chalcopyrite CuGaS2 by r2SCAN → unit-cell parameter a 5.322 Å, c-axis length 10.510 Å [experiment: a = 5.36 Å (298 K)]
Pb5HgSe3Te3 [P3m1] by GFN1-xTB (tight binding) → elastic modulus C44 86.60 GPa, isotropic Poisson ratio (VRH) 0.300, longitudinal acoustic velocity (polycrystalline average) 3.940 km/s, polycrystalline shear wave velocity 2.106 km/s, θ_D from elastic constants 232.1 K
BaPtZn2Ge (barium platinum zinc germanide) [I4mm] by optB88-vdW → ΔH_f -0.59 eV/atom
PbCrO4 (lead chromium oxide) [I4_1/amd], phosphorus substitutional on chromium (P_Cr) by r²SCAN, against HSE06's band edges → dopant acceptor ionization energy E_A − E_V 0.89 eV, distance of the deepest charge transition level from the closer band edge 0.89 eV
Ca2TeF2 [P-3m1] by r2SCAN → volume per atom 20.9 Å3/atom
WTiO4 [Imm2] by optB86b-vdW (remark: doubtful: it includes the strain energy of another functional's geometry) → ΔH_f -2.40 eV/atom
SrHfP2O8 [C2/m] by PBEsol+U → conduction-band effective mass 1.54 m_0
BaRuP (barium ruthenium phosphide) [P4/nmm] by HSEsol+SOC → computed E_gap 0.00 eV